Calculated properties

Ti4CrMn5 in P4/mmm, No. 123 / DFT (r2SCAN) / magnetisation 0.35 T / spin polarisation at Fermi level -38 %
Cu5PtCl12 in C2/m, No. 12 / r2SCAN+U+rVV10 / magnetisation 0.093 T
VRuRh6 in P4/mmm, No. 123 / DFT (r2SCAN) / magnetisation 0.24 T / spin polarisation at Fermi level 21 %
Li2Mg3PuO6 in C2/m, No. 12 / DFT (r2SCAN) / magnetisation 0.38 T
Fe2As3S in Pm, No. 6 / DFT (r2SCAN) / magnetisation 0.023 T / spin polarisation at Fermi level 19 %
Rb3CrPu2Se6 in C2/m, No. 12 / r2SCAN+rVV10 / magnetisation 0.43 T
BiScOsO6 in P-31c, No. 163 / DFT (r2SCAN) / magnetisation 0.20 T / spin polarisation at Fermi level 100 %
UTe4Cl6 in C2/m, No. 12 / r2SCAN+rVV10 / magnetisation 0.061 T / spin polarisation at Fermi level 64 %
C8H16CuN8Pt in P-1, No. 2 / r2SCAN+rVV10 / magnetisation 0.036 T
Sr2EuSe3 in P-3m1, No. 164 / r2SCAN+rVV10 / magnetisation 0.46 T / spin polarisation at Fermi level 98 %
Sc4Zn2In5 in P2/m, No. 10 / DFT (r2SCAN) / magnetisation 0.024 T / spin polarisation at Fermi level 5 %
AmSe2Br2 in C2/m, No. 12 / r2SCAN+rVV10 / magnetisation 0.50 T / spin polarisation at Fermi level 88 %
K2BaRuO4 in I-4m2 / DFT (r2SCAN) / magnetisation 0.17 T
(CH3NH3)2KRuBr6 in P-3m1 / r2SCAN+rVV10 / magnetisation 0.033 T
Cr2VO6 in Pbcn, No. 60 / r2SCAN+U / magnetisation 0.63 T / spin polarisation at Fermi level 100 %
RhRuNbO6 in P-31c, No. 163 / DFT (r2SCAN) / magnetisation 0.24 T / spin polarisation at Fermi level -100 %
Mg30MnTiO32 in P4/mmm, No. 123 / r2SCAN+U / magnetisation 0.058 T
Fe3CoRh12 in P4/mmm / DFT (r2SCAN) / magnetisation 0.44 T / spin polarisation at Fermi level -5 %
Y2Fe3Ir in P63/mmc / DFT (r2SCAN) / magnetisation 0.77 T / spin polarisation at Fermi level -24 %
Cr3Ga in P4/mmm, No. 123 / DFT (r2SCAN) / magnetisation 0.64 T / spin polarisation at Fermi level -67 %
pyrochlore Eu2Tc2O7 / DFT (r2SCAN) / magnetisation 1.26 T / spin polarisation at Fermi level 100 %
KVHBP2O9 in P-1, No. 2 / r2SCAN+U / magnetisation 0.14 T
HfTi6Sn in Amm2, No. 38 / DFT (r2SCAN) / magnetisation 0.35 T / spin polarisation at Fermi level 0.0 %
Na2AgCaF6 in P1, No. 1 / DFT (r2SCAN) / magnetisation 0.080 T